Computed values

Compound  Space group  Theory  Unit cell volume (Z = 1) [Å³]  Volume per atom [Å³]
triclinic Ca2Hf5O12  P-1  HSE06  237.7  12.51